First-principles data

PbScPuO6 (P-31c) was studied in r²SCAN+U, where its total magnetic moment per atom equals 0.0 μ_B/atom.

Y2CoCuO6 (R-3) was studied in PBEsol, where its total magnetic moment per atom equals 0.2 μ_B/atom.

Within r²SCAN+U, BaSr3Mn4O12 (P-6m2) is found to have a total magnetic moment per atom of 0.0 μ_B/atom.

Within r2SCAN, HfMnB4 (Cmmm) is found to have a total magnetic moment per atom of 0.0 μ_B/atom.